Simulation summary

Ba2Ge [Fm-3m] | HSE06 hybrid DFT | computed band gap: 0.35 eV
C8H20Cl4O6Tc [Fdd2] | r2SCAN+rVV10 | computed band gap: 2.05 eV
Al2IBr [C2/m], on the lattice of Ga2IBr | GW (G0W0@PBEsol) | computed band gap: 1.27 eV
strontium zirconate [P4mm] | HSE06 hybrid DFT | computed band gap: 4.90 eV